First-principles data

crystal	theory	remark	unrelaxed work of separation [J/m²]	spacing [Å]	work function of the contact [eV]	change of vacuum level on adding the sheet [eV]
1L PtTe₂/Nb (110)	r2SCAN+rVV10	the sheet didn't stay whole	2.016	2.462	4.665	0.003